## Rb4RhO4 [C2/m]
LDA results
remark: another spin order may be lower
total spin moment: 3.01 μB per formula unit

## Ru-Co compound Ru2Co5 [R-3m, #166]
PBEsol results
remark: another spin order may be lower
total magnetic moment: 7.63 μB per formula unit

## barium copper rhodium oxide Ba2Cu2RhO6 [R-3m, #166]
r²SCAN results
total magnetic moment per formula unit: 3.00 μB

## platinum gold antimonide Pt6AuSb [Fm-3m, #225]
r2SCAN+rVV10 results
magnetic moment: 0.00 μB per formula unit

## Pt4Ni5 [I4/m]
PBEsol results
remark: another spin order may be lower
net magnetic moment: 4.51 μB per formula unit

## Pb3(PO4)2 (lead(II) phosphate) [C2, #5]
r2SCAN+rVV10 results
net magnetic moment: 0.00 μB per formula unit

## Pm15ScSe8O48 [P1]
r²SCAN results
remark: 4f moments left out
magnetic moment: 0.00 μB per formula unit

## Fe-Ru compound FeRu [Fd-3m, #227]
PBEsol results
remark: not the ground state
total magnetic moment per formula unit: 1.54 μB

## beryllium gold aluminum oxide Be2AuAlO4 [P-3m1, #164]
r²SCAN results
total magnetic moment per formula unit: 0.00 μB

## strontium lanthanum tungsten oxide SrLa2WO7 [Cmcm, #63]
HSE06 results
total spin moment: 0.00 μB per formula unit

## Cl12ReSe2 [Fdd2, #43]
r2SCAN+rVV10 results
total spin moment: 0.00 μB per formula unit

## Ge3TeZr5 [P2_1/c, #14]
r²SCAN results
net magnetic moment: 0.00 μB/formula unit

## Cl2H4MnO2 [C2/m, #12]
mBJ results
remark: not the ground state
net moment per formula unit: 5.00 μB

## La10US16 [P-4]
r²SCAN results
net magnetic moment: 3.29 μB per formula unit

## magnesium tungsten nitride Mg2WN3 [C2/c, #15]
r²SCAN results
total magnetic moment: 0.00 μB/formula unit

## Tl3PaU3Te8 [R-3m]
r2SCAN+rVV10 results
magnetic moment: 0.00 μB/formula unit

## magnesium cadmium tungsten oxide MgCd2WO6 [I4/m, #87]
HSEsol results
magnetic moment: 0.00 μB per formula unit

## AgIr3Rh2Sb4Se6Te2 [P-3, #147]
r2SCAN+rVV10 results
total spin moment: 0.00 μB per formula unit

## Gd2Ru2O7 (gadolinium ruthenate) [I4_1/amd, #141]
PBE+U results
total spin moment: 0.00 μB/formula unit

## BiVO4 (BVO) [P-43m, #215]
r²SCAN results
magnetic moment: 0.00 μB/formula unit

## calcium copper tin sulfide CaCuSnS2 [P4/nmm, #129]
r²SCAN results
magnetic moment: 0.00 μB per formula unit

## BaLa2Sr2Te6Y [P-3m1, #164]
r2SCAN+rVV10 results
total spin moment: 0.00 μB/formula unit

## lanthanum palladium selenide LaPd3Se4 [Pm-3n, #223]
r²SCAN results
magnetic moment: 0.00 μB per formula unit

## Co-Ga-Al-Sn compound Co4GaAlSn2 [Pmmm, #47]
WC results
remark: another spin order may be lower
magnetic moment: 2.41 μB per formula unit